Computed values

Formula & Space group & Theory & Remark & Formation energy [eV/atom] \\
\hline
tetragonal Al5La4Sr & P4/mmm & r2SCAN & - & -0.3 \\
orthorhombic YTeBr & Pmmn & SOGGA11 & doubtful: it includes the strain energy of another functional's geometry & -1.7 \\
tetragonal AgGdMg2 & I4/mmm & r2SCAN & - & -0.1 \\
monoclinic FeBr2·4H2O & P21/c & r2SCAN+U+rVV10 & - & -1.1 \\
K4NaMg3F12 & Im-3m & r2SCAN & - & -3.2 \\
tetragonal AgFr2Cl7 & I4/mmm & r2SCAN+rVV10 & - & -1.2 \\
monoclinic Os2Pm3O10 & C2/m & r2SCAN & - & -2.5 \\
ScRh4In3 & R-3m & MACE-MPA-0 (machine-learned potential) & - & -0.6 \\
Rh2CuSi & Fm-3m & LDA & - & -0.6 \\
orthorhombic Al3Zn8Ca3 & Immm & r2SCAN & - & -0.3 \\
cubic RhLiCs2F6 & Fm-3m & LDA & - & -2.6 \\
tetragonal ZnPtTi4 & P4/mmm & PBEsol & - & -0.4 \\
Ba2MgSb2 & Ibam & r2SCAN+rVV10 & - & -1.2 \\
Ag3SbTe3 & R-3 & r2SCAN+rVV10 & - & -0.1 \\
rhombohedral Zn5Mg2S5Se2 & R3m & PBEsol & - & -0.9 \\
monoclinic RuGdCa2O6 & Pc & r2SCAN & - & -2.7 \\
rhombohedral NbZr3Te8 & R-3m & r2SCAN+rVV10 & - & -0.9 \\
orthorhombic Sc3As2S & Immm & r2SCAN & - & -1.8 \\
tetragonal NiRhZn4 & I4/mmm & PET-OMat-S (machine-learned potential) & - & -0.3 \\
triclinic Ta2Zn2O7 & P-1 & r2SCAN & - & -2.5 \\
monoclinic GaY3O6 & P21/m & r2SCAN & - & -3.4 \\
monoclinic Bi5Au2Ca4 & P2/m & r2SCAN+rVV10 & - & -0.7 \\
tetragonal copper iron diselenide & P-42m & r2SCAN & - & -0.4 \\
orthorhombic CuSbS & Pnma & r2SCAN+rVV10 & - & -0.2 \\
K6Bi2SC4O16 & Fd-3 & HSE06 & doubtful: it includes the strain energy of another functional's geometry & -1.5 \\
monoclinic Pu2CrRb3Se6 & C2/m & r2SCAN+rVV10 & - & -1.5 \\
hexagonal Al3Au2IrZr3 & P-62m & r2SCAN & - & -0.9 \\
tetragonal Na2KRbS2 & P4mm & r2SCAN+rVV10 & - & -1.3 \\
tetragonal InCu3Te4 & P-4m2 & r2SCAN & - & -0.2 \\
monoclinic AlGa2InP4 & C2/m & r2SCAN & - & -0.1 \\
BaSrScSbO6 & R3 & MACE-MPA-0 (machine-learned potential) & - & -2.8 \\
triclinic CuNaI2Br6 & P-1 & r2SCAN+rVV10 & - & -0.4 \\